ScAl(BO3)2 [#148] by r²SCAN, Reuss's bound at 300 K => Reuss bulk modulus at 300 K by r2SCAN 186.4 GPa
Zr13Hg6N8 [P-3m1] by r²SCAN, Reuss's bound at 300 K => Reuss bulk modulus at 300 K by r2SCAN 143.7 GPa
Ti5Te4 [#87] by r²SCAN, Reuss's bound at 300 K => Reuss bulk modulus at 300 K by r2SCAN 62.3 GPa
NiZn2 [#63] by r²SCAN, Reuss's bound at 300 K => Reuss bulk modulus at 300 K by r2SCAN 134.9 GPa